According to r2SCAN+rVV10, Ge3AsP2 (C2/m, #12) has a formation energy relative to the convex hull of 4 meV atom⁻¹, an atomization energy per atom of 3.75 eV per atom and a ρ of 4.42 g/cc.

At the DFT (r2SCAN) level, Ca2Pd4CuGa3 (P-4m2, #115) shows a Pd 4d orbital occupancy per atom of 9.4, an E_F-referenced center of mass of the occupied Pd 4d partial DOS of -3.48 eV, a Cu 3d orbital occupancy per atom of 9.8, an E_F-referenced center of mass of the occupied Cu 3d partial DOS of -2.59 eV, a Ga 4s orbital occupancy per atom of 1.4 and an E_F-referenced center of mass of the occupied Ga 4s partial DOS of -6.56 eV.

At the DFT (r2SCAN) level, CaPdCuGa (11-20) (R3m, #160) (8.6-Å-thick slab) shows a surface energy per unit area of 1.14 J m-2.

At the DFT (r2SCAN) level, Sc3Mg5 (Im-3m, #229) shows a formation energy from the elements of -0.04 eV per atom.

According to r2SCAN+rVV10, I41md NbAs(001) on I-42m Cu2HgGeS4(001) has a shortest interatomic distance across the interface of 2.24 Å.

According to hybrid DFT (HSE06), PbTi2O6 (Pbcn, #60) (temperature: 300) has a largest eigenvalue of the κ_l tensor at 300 K (HSE06 + BTE) of 4.56 W m-1 K-1, a Tr(κ_L)/3 of the isotope-pure crystal at 300 K from the phonon Boltzmann equation with HSE06 of 3.96 W m-1 K-1, a proportion of heat-carrying phonon scattering due to 4-phonon interactions at 300 K (Peierls-Boltzmann equation, HSE06 hybrid functional) of 5.6 %, a κ-weighted median phonon MFP (HSE06, BTE, 300 K) of 35.9 nm, a κ_lat (a axis, 300 K, HSE06 BTE) of 4.18 W m-1 K-1 and a κ_L along b at 300 K (BTE, HSE06) of 3.04 W m-1 K-1.

According to r2SCAN+rVV10, Rb3NaPu2Se6 (C2/m) has a hole effective mass along [010] of 4.3 m_0, a hole effective mass at 2 degrees from the direction perpendicular to the ab plane of 8.1 m_0 and a hole effective mass at 2 degrees from the crystallographic a direction of 14 m_0.

At the PBEsol+SOC level, Mn3Pd4 (C2/m, #12) (remark: not the ground state) shows a N(E) within ~0.2 eV of E_F of 0.541 states/eV per atom, a maximum atom-resolved spin moment of 3.854 μ_B and a maximum on-site orbital magnetic moment (absolute value) of 0.028 μ_B.

According to hybrid DFT (HSE06), Ni2GaSiGe2 (P1, #1) (remark: doubtful: it includes the strain energy of another functional's geometry) has a formation energy from the elements of -0.27 eV per atom.

According to r2SCAN+rVV10 shifted to the HSE06 gap, C6H10Cu4I4N8S2 (P-1, #2) has a RI (long-wavelength limit) of 1.98, a clamped-ion dielectric permittivity ε(∞) of 3.93, a refractive index at 589 nm of 2.05, a Δn (long-wavelength limit) of 0.140, a double refraction for 589 nm light of 0.153 and an Abbe number V_d of 18.

According to r2SCAN+U, BaV(PO4)2 (C2/m, #12) has a modulus of rigidity (G) of 46.6 GPa, a Young modulus of 114 GPa, a lateral contraction ratio ν of 0.23, a ρ of 3.86 g/cc, a K of 60.8 GPa and a universal anisotropy of 0.68.

According to DFT (r2SCAN), YScIn (P63/mmc, #194) has a spectral reflectance R(λ) at 450 nm of 42 %, a spectral reflectance R(λ) at 550 nm of 47 %, a spectral reflectance R(λ) at 633 nm of 51 % and a spectral reflectance R(λ) at 650 nm of 52 %.